Formula; Space group; System; measured; Theory; Remark; Result
Sc4CoPt3; Pmmm; -; -; r2SCAN with spin–orbit coupling; -; "orbital contribution to the Co magnetic moment with spins oriented along the c axis 0.051 Bohr magnetons; Co orbital moment for magnetization along the b axis 0.050 Bohr magnetons"
tetragonal titanium diantimonide (101)/cubic indium oxide (110) interface; -; -; -; r2SCAN+rVV10; -; "smallest cross-interface atomic separation 1.73 angstrom; interfacial dipole 0.20 eV"
triclinic CoMnB2O5; #2; -; -; r2SCAN+U; -; heat of formation -2.25 eV per atom
cubic lithium sulfide (110) on top of monoclinic AlGa3N4(010) [wurtzite (11-20)]; -; -; -; r2SCAN+rVV10 with HSE06 band edges; -; "valence band lineup (Li2S measured from AlGa3N4) -0.453 eV; conduction band lineup (Li2S measured from AlGa3N4) 0.139 eV"
hexagonal ordered BaAgAs0.5P0.5; #187; -; -; DFT (PBEsol); doubtful: it relaxed to a cell whose proportions differ from the given one's by over 8%; cell volume per atom 25.9 Å³/atom
orthorhombic Ni5Sn; #65; -; -; DFT (r2SCAN); -; lowest zone-centre optic mode frequency (negative when imaginary) 137.1 cm⁻¹
SrHf0.75Zr0.25O3; I4/mcm; random alloy; -; DFT (r2SCAN); The cell didn't keep the structure that is given, since the atoms of one kind of site moved 0.34 Å together, so its values are those of a distorted form; "avg. interatomic distance for bonded Hf–O pairs 2.08 angstrom; avg. interatomic distance for bonded Zr–O pairs 2.09 angstrom"
molybdenum(110)/scandium disilicate (111) (thortveitite structure); -; -; -; r2SCAN+rVV10 with HSE06 band edges; -; n-SBH 2.03 eV
monoclinic Tl3LaPu2S6; #12; -; -; r2SCAN+rVV10; -; "conduction-band effective mass along b 20 m₀; electron effective mass m_e* at 5° from a 22 m₀"
orthorhombic Ag2GeTe2S; #36; Sr dopant on an Ag site, defect formation energy minimized over growth conditions; -; r2SCAN+rVV10 with HSE06 band edges; -; formation energy (E_F = E_g/2) 1.53 eV
monoclinic TiV2Se6; #12; -; -; r2SCAN+rVV10; -; "V_zz at the Ti nucleus -3.06 ×10²¹ V/m²; Ti quadrupolar asymmetry parameter η_Q 0.57; Ti quadrupolar coupling constant C_Q (absolute value) 18.3 MHz; highest nuclear quadrupole resonance frequency of titanium 3.78 MHz; V_zz at the V nucleus -3.64 ×10²¹ V/m²; V quadrupolar asymmetry parameter η_Q 0.27"
tetragonal MnAu7; #139; -; -; DFT (r2SCAN); -; "V_zz at the Mn nucleus -0.21 ×10²¹ V/m²; Mn quadrupolar asymmetry parameter η_Q 0.00; Mn quadrupolar coupling constant C_Q (absolute value) 1.70 MHz; highest nuclear quadrupole resonance frequency of manganese 0.511 MHz"
orthorhombic La2Ni9Si; #65; -; -; DFT (r2SCAN); -; "plasma frequency ω_p 2.67 eV; root mean square (RMS) electron velocity on the Fermi surface 2.34 ×10⁵ m/s; electrical resistivity times electron MFP 18.7 ×10⁻¹⁶ Ω m²; plasma frequency along the direction where it is lowest 2.55 eV; largest principal plasma frequency 2.83 eV; electrical resistivity times electron mean free path (ρ·λ) for transport along the best axis 16.2 ×10⁻¹⁶ Ω m²"
triclinic C10H8N2O8Se2V2; #2; -; -; r2SCAN+rVV10; -; "occupation n_2p per C atom 2.6; normalized first moment of the occupied C 2p projected density of states about the VBM -5.90 eV; occupation n_2p per O atom 4.7; normalized first moment of the occupied O 2p projected density of states about the VBM -4.21 eV; occupation n_4p per Se atom 2.0; normalized first moment of the occupied Se 4p projected density of states about the VBM -6.53 eV"
La6NiAu2N; P21/c; -; -; DFT (r2SCAN); -; "La 5d contribution to N(E_F) in states per eV per La atom 0.96; La 4f contribution to N(E_F) in states per eV per La atom 0.083; Ni 3d contribution to N(E_F) in states per eV per Ni atom 0.24; Au 5d contribution to N(E_F) in states per eV per Au atom 0.061; N 2p contribution to N(E_F) in states per eV per N atom 0.085"
orthorhombic Sc4NS2; #65; -; -; DFT (r2SCAN); -; "occupation n_3d per Sc atom 1.8; occupied Sc 3d band center relative to the Fermi level -2.62 eV; occupation n_2p per N atom 4.2; occupied N 2p band center relative to the Fermi level -4.29 eV; occupation n_3p per S atom 4.7; occupied S 3p band center relative to the Fermi level -5.64 eV"
orthorhombic Sr2ZnAs2; #36; -; -; r2SCAN with spin–orbit coupling; The undoped crystal's own electrons and holes change the coefficient by 10 μV/K or more up to 10¹⁸ per cm³ at 900 K, and the second set's often at heavier doping and lower temperature too. Those values hang on the gap, and on giving electrons and holes the same relaxation time. r2SCAN usually makes a gap too narrow. HSE06 gives these bands a gap of 1.12 eV; "undoped Seebeck coefficient α at 600 K (scattering rate ∝ DOS) -667 μV/K; undoped Seebeck coefficient α at 900 K (scattering rate ∝ DOS) -446 μV/K"
MgNiGe; Pnma; -; -; DFT (r2SCAN); -; "a-axis thermal pressure coefficient at 300 K 4.0 MPa/K; thermal pressure slope ∂P_th/∂T along b at 300 K 4.6 MPa/K; c-axis thermal pressure coefficient at 300 K 4.7 MPa/K"
Zn2SiTe4; I-42m; electrons; -; HSE06 with spin–orbit coupling; -; "largest ratio of power factor to scattering time at 300 K 4.8 ×10¹⁰ W/(m K² s); largest ratio of power factor to scattering time at 600 K 18 ×10¹⁰ W/(m K² s); largest ratio of power factor to scattering time at 900 K 33 ×10¹⁰ W/(m K² s)"
AcZnSbO5; C2/c; -; -; r2SCAN with spin–orbit coupling; -; "magnitude of the valence-band spin splitting 0.00 meV; linear spin-splitting coefficient for holes 0.00 eV Å; magnitude of the conduction-band spin splitting 0.00 meV; SOC-induced spin-splitting parameter α (conduction band) 0.00 eV Å"
monoclinic Rb2LiLa(BO3)2; #14; at T = 300 K; -; DFT (r2SCAN); -; "cutoff frequency for 50% of the phonon heat transport 34 cm⁻¹; cutoff frequency for 90% of the phonon heat transport 258 cm⁻¹"
rhombohedral HoAl3(BO3)4; #155; -; -; r2SCAN shifted to the HSE06 gap; -; "index of refraction at 589 nm for light polarized perpendicular to the c-axis 1.75; refractive index at 589 nm for light polarized along c 1.69"
cubic Au4In7Pd; #215; -; -; DFT (PBEsol); -; lowest zone-centre optic mode frequency (negative when imaginary) 14.37 cm⁻¹
CoNi7; Fm-3m; -; -; PBEsol+DMFT; -; calculated band gap E_g 0.00 eV
monoclinic MnCrBr6; #12; -; -; r2SCAN+U+rVV10; -; calculated band gap of the insulating spin channel 2.62 eV
monoclinic Ac4TiO4Se4; #12; -; -; DFT (r2SCAN); -; r2SCAN gap without SOC 0.89 eV
cubic AsS; #225; -; AsS (α, realgar, P21/c): formation enthalpy -0.165 eV/atom (298.15 K); DFT-LDA; doubtful: it includes the strain energy of another functional's geometry; heat of formation 0.06 eV per atom
tetragonal FeCoNi4S8; #119; -; -; r2SCAN+rVV10+SOC; -; DOS near E_F (about ±0.4 eV) 0.493 states/eV per atom
CoPd2Al3; P4/mmm; -; -; DFT (r2SCAN); -; largest magnetic moment from the spin density integrated over an atomic sphere 1.03 Bohr magnetons
BaIn2Si2; Cmcm; -; -; DFT (r2SCAN); -; "occupation n_3p per Si atom 3.1; occupied Si 3p band center relative to the Fermi level -3.27 eV"
Na2CrCl4; P21/c; -; -; r2SCAN+U; -; "shear modulus μ 12.7 GPa; E-modulus 32.9 GPa; Poisson ratio 0.30; theoretical density 2.52 g/cm^3; bulk modulus of elasticity 26.5 GPa; universal anisotropy 0.45"
trigonal Np2PH2Te; #164; -; -; DFT (r2SCAN); -; "cohesive energy per atom 4.24 eV per atom; theoretical density 9.69 g/cm^3; E_form (SOC) -1.035 eV per atom"